Calculated properties

We ran r²SCAN on a Sm₂Co₁₅Ga₂(112̄0) slab (No. 166) (slab: large) and found that its adsorption energy of O by r2SCAN is -2.449 eV.